Simulation summary

r2SCAN+U gives triclinic V<sub>2</sub>MoSiO<sub>6</sub> (P1) a hole mass (at 9° from the normal to the ab plane) of 2.8 m_e, a hole mass (at 9° from a) of 5.2 m_e and a hole mass (at 20° from the normal to the ac plane) of 7.5 m_e.
r2SCAN predicts that Ra2ZnF6 (I4/mmm) has a hole mass (in the ab plane) of 3.4 m_e.
r2SCAN gives rhombohedral Y<sub>9</sub>InSi<sub>3</sub>S<sub>21</sub> (R3) a hole mass (in the ab plane) of 7.2 m_e and a hole mass (along c) of 10 m_e.
r2SCAN predicts that tetragonal BaCaSi (P4/nmm) has a hole mass (in the ab plane) of 0.80 m_e and a hole mass (along c) of 2.2 m_e.
r2SCAN+rVV10 gives monoclinic AgPb<sub>2</sub>BrCl<sub>4</sub> (C2/m) a hole mass (at 11° from [101]) of 1.4 m_e, a hole mass (along b) of 1.9 m_e and a hole mass (at 13° from [10−1]) of 2.7 m_e.
r2SCAN gives tetragonal MgMnSe<sub>2</sub> (P4/mmm) a hole mass (in the ab plane) of 0.65 m_e and a hole mass (along c) of 0.56 m_e.
r2SCAN+rVV10 gives orthorhombic BaSn<sub>3</sub>Te<sub>4</sub> (Cmmm) a hole mass (along c) of 0.058 m_e, a hole mass (along b) of 0.10 m_e and a hole mass (along a) of 0.13 m_e.
r2SCAN+U predicts that CoTeO3 (Pnma) has a hole mass (along a) of 1.4 m_e, a hole mass (along b) of 3.0 m_e and a hole mass (along c) of 3.9 m_e.
r2SCAN+U predicts that CuCrW2O8 (C2/c) has a hole mass (at 8° from a) of 3.6 m_e, a hole mass (at 8° from the normal to the ab plane) of 6.4 m_e and a hole mass (along b) of 9.9 m_e.
r2SCAN+rVV10 predicts that triclinic C<sub>14</sub>H<sub>13</sub>N<sub>3</sub>O<sub>2</sub>S (P-1) has a hole mass (along b) of 4.0 m_e.
r2SCAN+U predicts that triclinic NiV<sub>2</sub>Te<sub>2</sub>O<sub>10</sub> (P-1) has a hole mass (at 24° from b) of 0.69 m_e, a hole mass (at 19° from c) of 2.4 m_e and a hole mass (at 5° from the normal to the bc plane) of 6.8 m_e.
r2SCAN gives orthorhombic AcCuZr<sub>2</sub>N<sub>4</sub> (Cmcm) a hole mass (along c) of 0.59 m_e, a hole mass (along a) of 0.69 m_e and a hole mass (along b) of 1.8 m_e.
r2SCAN+rVV10 gives trigonal YbI<sub>2</sub> (P-3m1) a hole mass (in the ab plane) of 27 m_e.
r2SCAN+rVV10 predicts that rhombohedral Li<sub>2</sub>Ca(CO<sub>3</sub>)<sub>2</sub> (R-3) has a hole mass (in the ab plane) of 3.2 m_e and a hole mass (along c) of 8.7 m_e.
r2SCAN+rVV10 predicts that rhombohedral RbPrS<sub>2</sub> (R-3m) has a hole mass (in the ab plane) of 0.70 m_e and a hole mass (along c) of 3.6 m_e.
r2SCAN+rVV10 predicts that trigonal Rb<sub>3</sub>CaPb<sub>2</sub>Cl<sub>9</sub> (P-3m1) has a hole mass (in the ab plane) of 0.78 m_e and a hole mass (along c) of 0.62 m_e.
r2SCAN+rVV10 gives orthorhombic NOF (P2<sub>1</sub>2<sub>1</sub>2<sub>1</sub>) a hole mass (along b) of 3.4 m_e and a hole mass (along a) of 20 m_e.
r2SCAN+rVV10 predicts that K3TaPoSe3 (R3m) has a hole mass (in the ab plane) of 2.4 m_e and a hole mass (along c) of 0.90 m_e.
r2SCAN predicts that Ca3GeO (Pnma) has a hole mass (along b) of 0.15 m_e, a hole mass (along c) of 0.17 m_e and a hole mass (along a) of 0.18 m_e.
r2SCAN predicts that tetragonal HgCd<sub>2</sub>F<sub>6</sub> (P4<sub>2</sub>/mnm) has a hole mass (in the ab plane) of 2.5 m_e and a hole mass (along c) of 21 m_e.
r2SCAN gives orthorhombic CsRbMgSn (Amm2) a hole mass (along b) of 1.2 m_e, a hole mass (along a) of 3.0 m_e and a hole mass (along c) of 5.0 m_e.
r2SCAN gives tetragonal Ca<sub>4</sub>TcN<sub>5</sub> (I4) a hole mass (in the ab plane) of 4.7 m_e and a hole mass (along c) of 3.7 m_e.
r2SCAN gives Ba2AgF8 (Immm) a hole mass (along a) of 11 m_e, a hole mass (along b) of 11 m_e and a hole mass (along c) of 14 m_e.
r2SCAN+U gives Sr3CaMn2Ti2O12 (Cmm2) a hole mass (along a) of 1.8 m_e, a hole mass (along b) of 1.9 m_e and a hole mass (along c) of 1.9 m_e.